Computed values

C2H9N11O8 (C2/c) (at 2 GPa) was studied in vdW-DF3-opt2, where its CBM effective mass equals 5.23 m_0. MnIr4 (I4/m) was studied in r²SCAN+SOC (remark: not the ground state), where its net spin moment equals 0.67 Bohr magnetons per atom. Within r2SCAN meta-GGA, AuIn6Sn2 intermetallic (P-62m) is found to have an atomic volume of 25.8 Å3/atom. Within r2SCAN meta-GGA, ordered TiGe0.25Si0.75 (P2_1/m) is found to have a g(E_F) of 0.23 per eV per atom. Sc6FeIn2 (P-62m) was studied in r2SCAN meta-GGA, where its C_abs/V of a small sphere in water (400–700 nm) equals 19 μm²/μm³ and its C_abs/V of a small sphere in water (700–1350 nm) equals 7.4 μm²/μm³. Within HSE06 hybrid DFT, NbIr intermetallic (P4/mmm) (-1% [100] uniaxial strain) is found to have an average DOS within approximately ±0.2 eV of the Fermi level of 0.664 states/eV per atom and an average band velocity magnitude at E_F of 7.401 10⁵ m/s. NaTlAu2Te2 (P-3m1) was studied in r²SCAN+rVV10, where its atomic volume equals 27.5 Å3/atom. FeNi9In2 intermetallic (P4/mmm) was studied in r2SCAN meta-GGA, where its magnetization equals 0.59 T and its spin polarisation P(E_F) equals -54 %. Within HSE06 hybrid DFT, TlCeNiF6 (P-31c) is found to have a computed smallest direct band-gap energy E_g,dir of 4.42 eV. Within LAK, CaScCu2Ga2 intermetallic (P-3m1) is found to have an average DOS within approximately ±0.2 eV of the Fermi level of 0.417 states/eV per atom. Within r²SCAN + spin-orbit coupling, BaCuScTe3 (barium copper scandium telluride) (Cmcm) (remark: The undoped crystal's own electrons and holes change the coefficient by 10 μV/K or more up to 10¹⁹ per cm³ at 600 K and up to 10¹⁹ at 900 K, and the second set's often at heavier doping and lower temperature too. Those values hang on the gap, and on giving electrons and holes the same relaxation time. r2SCAN usually makes a gap too narrow. HSE06 gives these bands a gap of 0.60 eV) is found to have an undoped electrical conductivity over relaxation time at 300 K of 0.0093 ×10¹⁸ per Ω m s, an undoped electrical conductivity over relaxation time at 600 K of 0.27 ×10¹⁸ per Ω m s and an undoped electrical conductivity over relaxation time at 900 K of 1.1 ×10¹⁸ per Ω m s. Within HISS, MoZn4 (Im-3m) (remark: doubtful) is found to have an atomic volume of 22.7 Å3/atom. LiSc2NbO6 (lithium scandium niobium oxide) (R3) was studied in HSE06+BSE, where its ground-state direct-exciton binding energy equals 1.141 eV, its E_opt (first bright exciton) equals 4.695 eV and its index of refraction at 589 nm (excitons included) equals 2.199. Ca4ZnIn2 intermetallic (R-3m) was studied in r2SCAN meta-GGA, where its Re(ε) at 633 nm equals -0.79 and its imaginary part of the dielectric constant at a wavelength of 633 nm equals 12. Sc2ZrCu4Si4 (scandium zirconium copper silicide) (Immm) was studied in r2SCAN meta-GGA, where its Zr quadrupolar coupling magnitude equals 15.8 MHz, its highest NQR transition frequency for Zr equals 4.74 MHz, its V_zz(Cu) equals -2.04 ×10²¹ V/m², its asymmetry parameter η of the Cu EFG tensor equals 0.06, its Cu quadrupolar coupling magnitude equals 10.9 MHz and its highest NQR transition frequency for Cu equals 5.43 MHz. Within HSE06 hybrid DFT, MgCdTe2 (P-4m2) is found to have an atomic volume of 34.5 Å3/atom. Within r²SCAN+rVV10, Cs3Ag2ScCl8 (P-3m1) is found to have a splitting of the top two valence bands of 0.00 eV. C6CoDyN6 (P6_3/mmc) was studied in r2SCAN meta-GGA, where its Dy root mean square displacement (1D RMSD) at 0 K equals 0.033 Å, its Co root mean square displacement (1D RMSD) at 0 K equals 0.038 Å, its C root mean square displacement (1D RMSD) at 0 K equals 0.065 Å and its N root mean square displacement (1D RMSD) at 0 K equals 0.081 Å. Within r²SCAN+U, SrCrF4 (strontium chromium fluoride) (C2/c) is found to have a G of 21.7 GPa, a Young modulus of 57.6 GPa, a lateral contraction ratio ν of 0.33, a density ρ of 4.06 g cm⁻³, a bulk modulus of 53.4 GPa and a universal elastic anisotropy index of 2.6. Measurements on SrCrF4 (I-4c2) find a density of 4.07 g/cm³ (X-ray density, X-ray diffraction). Cu16Mg8Sn7MoTe32 (I-42m) was studied in r²SCAN+rVV10, where its G equals 19 GPa and its Young modulus equals 51 GPa. Within r2SCAN meta-GGA, ilmenite-type GeMgO3 is found to have a CBM effective mass of 0.37 m_0. Y2Ni3PtIn2 intermetallic (P3m1) was studied in r2SCAN meta-GGA, where its Y 4d electron count per atom (filled states) equals 2.2, its occupied Y 4d band center relative to the Fermi level equals -2.41 eV, its Ni 3d electron count per atom (filled states) equals 8.9, its occupied Ni 3d band center relative to the Fermi level equals -1.50 eV, its Pt 5d electron count per atom (filled states) equals 9.0 and its occupied Pt 5d band center relative to the Fermi level equals -3.43 eV. Within r2SCAN meta-GGA, Pd2Au3Al2 (C2/m) is found to have a C_abs/V of a small sphere in water (400–700 nm) of 26 μm²/μm³ and a C_abs/V of a small sphere in water (700–1350 nm) of 3.5 μm²/μm³. Within HSE06 + spin-orbit coupling, n-type carriers in Janus SSeSn is found to have a Seebeck coefficient at 900 K and a carrier concentration of 1e+18 cm⁻³ of -682 μV/K, a Seebeck coefficient at 900 K and a carrier concentration of 1e+19 cm⁻³ of -484 μV/K, a Seebeck coefficient at 900 K and a carrier concentration of 1e+20 cm⁻³ of -288 μV/K and a Seebeck coefficient at 900 K and a carrier concentration of 1e+21 cm⁻³ of -111 μV/K. C22H24Eu2O16 (P-1) was studied in r²SCAN+rVV10, where its ∂E_g/∂p equals 57.6 meV/GPa, its computed volumetric deformation potential of the energy gap equals -1.59 eV, its computed derivative of the smallest direct gap with respect to ln V equals -1.90 eV, its d ln M/d ln V equals 0.11 and its bulk modulus equals 27.6 GPa. Within r2SCAN meta-GGA, V5W4Fe intermetallic (P4/mmm) is found to have a Fermi-level DOS including spin-orbit effects of 0.56 per eV per atom and a spin-orbit-corrected cohesive energy E_coh of 5.88 eV/atom. ordered In0.25Al0.75Sb (P-43m) was studied in r²SCAN and r²SCAN+rVV10 (remark: signs depend on the cell's orientation), where its ionic contribution to the Pockels coefficient r41 equals 0.55 pm/V. Within r2SCAN meta-GGA, Sr2AgAu3Zn4 intermetallic (P-4m2) is found to have an incompressibility of 71 GPa. Li2O5Si2 (Ccc2) was studied in r2SCAN meta-GGA, where its maximum e_33 over all directions equals 0.63 C m⁻², its maximum d_33 over all directions equals 5.7 pC/N, its highest shear-mode piezoelectric charge coefficient equals 8.1 pC/N, its magnitude of the hydrostatic piezoelectric coefficient d_h equals 0.2 pC/N, its piezoelectric voltage constant g_33 maximized over crystal orientation equals 108 mV m/N and its highest thickness coupling coefficient k_t² equals 5.3 %. La3NSi (P4/mbm) was studied in r²SCAN+rVV10, where its formation enthalpy equals -0.99 eV/atom. Rb2LiPaTe4 (rubidium lithium protactinium telluride) (P2/m) was studied in r²SCAN+rVV10, where its m*_h,a equals 1.3 m_0, its out-of-plane hole effective mass (⊥ ab) equals 1.9 m_0 and its b-axis hole mass m_h,b equals 3.0 m_0. AgAsMgO4 (I-4) was studied in r2SCAN meta-GGA, where its mass-specific isochoric heat capacity at 298 K equals 0.482 J/(g K).